Computed values

Q: What does DFT (r2SCAN) give for Ca2GaSbO6 [P21/c] (at 300 K)?
A: The a-axis lattice thermal conductivity is 6.5 W m-1 K-1, the b-axis lattice thermal conductivity is 6.1 W m-1 K-1 and the lattice thermal conductivity along the c axis is 7.0 W m-1 K-1.

Task: estimate the r²SCAN+rVV10 result for Ba2ScInS5 [Cmc21] (at 300 K).
Answer: κph 2.2 W m-1 K-1, lattice thermal conductivity κl in the absence of isotopic disorder 2.2 W m-1 K-1, lattice thermal conductivity at a grain size of 100 nm 1.5 W m-1 K-1, lattice thermal diffusivity 1.4 mm²/s, volumetric heat capacity at constant volume 1.51 MJ/(m³ K) and anharmonic linewidth/frequency (heat-capacity-weighted, %) 2.1

Q: What does DFT (r2SCAN) give for YbNbO4 [C2/c] (at 300 K)?
A: The κph is 5.4 W m-1 K-1, the lattice thermal conductivity κl in the absence of isotopic disorder is 5.4 W m-1 K-1, the lattice thermal conductivity at a grain size of 100 nm is 4.0 W m-1 K-1, the lattice thermal diffusivity is 2.0 mm²/s, the volumetric heat capacity at constant volume is 2.65 MJ/(m³ K) and the anharmonic linewidth/frequency (heat-capacity-weighted, %) is 2.3.

Task: estimate the r²SCAN+rVV10 result for SrCr4Se8 [R-3m] (at 300 K) (remark: metallic, and in good metals electrons carry most of the heat; the lattice part leaves out scattering by electrons, so may be too high).
Answer: a-axis lattice thermal conductivity 3.4 W m-1 K-1, b-axis lattice thermal conductivity 3.4 W m-1 K-1 and lattice thermal conductivity along the c axis 1.0 W m-1 K-1